DFT results

| Compound | Symmetry | System | Functional | Remark | Result |
|---|---|---|---|---|---|
| Mg5Pd4Ga | P4/mmm, no. 123 | - | DFT (r2SCAN) | - | average atomic basin volume of magnesium from Bader analysis 5.7 Å3; average atomic basin volume of palladium from Bader analysis 26.6 Å3; average atomic basin volume of gallium from Bader analysis 27.2 Å3 |
| vendidaite (Al2(SO4)(OH)3Cl·6H2O) | - | hole carriers | r2SCAN + SOC | The holes are so heavy that they may hop rather than move in bands, which the calculation assumes | maximum S²σ/τ at 300 K 3.3 ×10¹⁰ W/(m K² s); maximum S²σ/τ at 600 K 3.1 ×10¹⁰ W/(m K² s); maximum S²σ/τ at 900 K 2.8 ×10¹⁰ W/(m K² s) |
| InAl5AsSb5 | P3m1, no. 156 | - | DFT (r2SCAN) | - | cell volume per atom 29 Å^3/atom |
| Sr2CuRhO6 | I4/m, no. 87 | - | DFT (r2SCAN) | - | density of states at the Fermi level 0.20 per eV per atom |
| SrCaAsBr | R3m, no. 160 | - | r2SCAN+rVV10 | - | cell volume per atom 30 Å^3/atom |
| MAX-phase Ta2GaC | - | (20-21) surface | DFT (r2SCAN) | - | specific surface energy 2.2 J/m2 |
| Y2RhZn | P4/mmm, no. 123 | - | DFT (r2SCAN) | - | magnitude of CQ(Zn) 4.15 MHz; highest Zn NQR frequency 1.25 MHz |
| BaCa2SeO6 | R-3, no. 148 | +2% equibiaxial strain in (0001), other strain components zero | DFT (PBEsol) | - | lowest q = 0 optical phonon frequency ν_opt (minus sign if imaginary) 89.90 cm^-1; direction-averaged optical dielectric constant 3.897; mean long-wavelength refractive index 1.974; birefringence (ne − no) -0.009 |